Simulation summary

With r2SCAN, we obtain for Al$_2$O in I4$_1$/amd, no. 141 a cell volume V (Z = 4) of 149.5 Å³ and a volume per atom of 12.46 Å³.

Calculations on Ni9AuSn2 in P-3m1 with PBEsol yield a cell volume V of 148.2 Å³, a number of formula units Z of 1 and a volume per atom of 12.35 Å³.